| crystal | space group | system | method | result |
|---|---|---|---|---|
| MgHg3Te4 | P-43m | Te 3d core level, reference: NiTe2, in space group 164 | r2SCAN meta-GGA | E<sub>B</sub> referred to the valence-band maximum (VBM) 572.10 eV; core-level shift -0.52 eV; initial-state shift -1.19 eV; final-state screening contribution to the chemical shift 0.67 eV |
| chalcopyrite CuBSe2 | I-42d | Cu 2p3/2 core level | HSE06 hybrid DFT | E<sub>B</sub> referred to the valence-band maximum (VBM) 930.02 eV |
| α-Al<sub>2</sub>O<sub>3</sub> | - | Al 2p3/2 level | HSE06 hybrid DFT | E<sub>B</sub> referred to the valence-band maximum (VBM) 70.90 eV |
| NiAs-type BaO | P6<sub>3</sub>/mmc, #194 | Ba 3d level, reference: barium, in space group 229 | r2SCAN meta-GGA | E<sub>B</sub> referred to the valence-band maximum (VBM) 778.22 eV; core-level shift -2.28 eV; initial-state shift -3.85 eV; final-state screening contribution to the chemical shift 1.56 eV |